SevenNet-l3i5 (machine-learned potential) gives tetragonal copper indium oxide [P4mm] (remark: doubtful: it relaxed to a cell whose proportions differ from the given one's by over 8%) a unit cell volume of 55.43 Å³, a number of atoms in the cell of 4 and a volume per atom of 13.86 Å³.

PET-MAD-S 1.6 (machine-learned potential) gives rocksalt potassium hydride a unit cell volume of 179.2 Å³, a number of atoms in the cell of 8 and a volume per atom of 22.40 Å³.

PET-OMat-S (machine-learned potential) gives cubic Co1 Cu1 [Fd$\bar{3}$m] a unit cell volume of 361.6 Å³ and a number of formula units Z of 16.

HSE06 gives delta-Pd$_{2}$Al$_{3}$ [P$\bar{3}$m1] a unit cell volume (5 atoms) of 79.39 Å³ and a volume per atom of 15.88 Å³.

MS-PBEl predicts that trigonal LGSe [P3m1] has a unit cell volume of 96.23 Å³, a number of formula units Z of 1 and a volume per atom of 24.06 Å³.

r2SCAN+D4 predicts that monoclinic Cd2 Hg2 Mg1 S6 Zn1 [Cm] has a unit cell volume (Z = 2) of 571.2 Å³ and a volume per atom of 23.80 Å³.

r2SCAN+rVV10 gives monoclinic Br1 H2 O2 Sc1 [P2$_{1}$/c] a unit cell volume (24 atoms) of 347.3 Å³.

r2SCAN+D3 gives monoclinic Cl11 Hg5 K1 [C2/m] a unit cell volume (34 atoms) of 922.1 Å³.

HSE06 gives tetragonal Ag2 Pb1 Te4 Zn1 [I$\bar{4}$2m] a unit cell volume of 530.5 Å³ and a number of atoms in the cell of 16.

BEEF-vdW gives orthorhombic Sc1 Zn2 [Cmmm] a unit cell volume (Z = 2) of 106.7 Å³.

MACE-MPA-0+D3(BJ) (machine-learned potential) gives cubic Ag3 K1 S4 Zr1 [P$\bar{4}$3m] a unit cell volume of 238.8 Å³ and a number of atoms in the cell of 9.

AM05 predicts that cubic Ga1 Mn2 Mo1 [Fm$\bar{3}$m] has a unit cell volume (Z = 4) of 196.4 Å³.